Computed values

At the HSE06 level, a (110) slab of NaNiO$_{2}$ (space group P2$_{1}$/c) (film thickness 11.7 Å) shows a γ$_{surf}$ of 1.3 J/m2. According to MS-PBEl, Co$_{3}$Ge (space group P6$_{3}$/mmc) (remark: doubtful: it includes the strain energy of another functional's geometry) has a ΔH$_{f}$ of -0.1 eV atom⁻¹. At the HSE06 level, RbHoSnTe$_{3}$ (space group P2$_{1}$/m) (remark: 4f levels left out) shows a calculated E$_{gap}$ of 1.3 eV. According to r2SCAN+rVV10, pharmacolite (CaHAsO$_{4}$·2H$_{2}$O) has a stiffness matrix element C$_{44}$ of 16.9 GPa, a stiffness matrix element C$_{55}$ of 26.0 GPa, a stiffness matrix element C$_{66}$ of 9.0 GPa, a stiffness matrix element C$_{15}$ of -2.4 GPa, a stiffness matrix element C$_{25}$ of -2.7 GPa and a stiffness matrix element C$_{35}$ of -5.8 GPa. At the r2SCAN level, RaEuHfSnO$_{6}$ (space group F-43m) shows a Eu magnetic moment of 6.90 μB. According to r2SCAN, Ag$_{5}$Zn$_{6}$Ga (space group Immm) has an interband imaginary permittivity ε″ at 0.5 eV of 86, an interband imaginary permittivity ε″ at 0.75 eV of 57, an interband imaginary permittivity ε″ at 1 eV of 39, an interband imaginary permittivity ε″ at 1.25 eV of 27, an interband imaginary permittivity ε″ at 1.5 eV of 22 and an interband imaginary permittivity ε″ at 2 eV of 19. According to r2SCAN, YCuZnAs₂ (space group P3m1) has a root-mean-square displacement of Y along one axis at 0 K of 0.040 angstrom, a root-mean-square displacement of Cu along one axis at 0 K of 0.053 angstrom, a root-mean-square displacement of Zn along one axis at 0 K of 0.048 angstrom and a root-mean-square displacement of As along one axis at 0 K of 0.040 angstrom. According to r2SCAN, Fr$_{2}$SrTa$_{2}$O$_{7}$ (space group I4/mmm) has an energy separation between the two highest valence bands of 0.00 eV. At the r2SCAN level, Ca$_{5}$Al$_{2}$Si$_{2}$N$_{8}$ (space group Pbcn) shows an α$_{e}$ of 2.57, an e⁻ polaron binding energy of 165 meV, a polaron effective mass m*$_{p}$ (electron) of 2.1 m_0, a Fröhlich coupling constant α for holes of 3.29, a binding energy of the hole polaron of 216 meV and a ⟨ħω_LO⟩ of 62 meV. At the HISS level, LaOs$_{2}$Si$_{2}$ (space group I4/mmm) shows a near-Fermi-level density of states (DOS, window half-width ≈ 0.2 eV) of 0.309 states/eV per atom. According to DD-r2SCANH, Na5CoSeO2 (space group P4/mmm) has a total magnetic moment per atom of 0.2 μB per atom. According to PBEsol, ScZr$_{2}$PdCu$_{2}$Al$_{3}$ (space group Amm2) has a lowest zone-center optical phonon frequency (negative if imaginary) of 127.6 cm^-1, an electron-phonon interaction constant lambda of 0.388 and an electron mean free path (EMFP) at 300 K of 3.759 nm.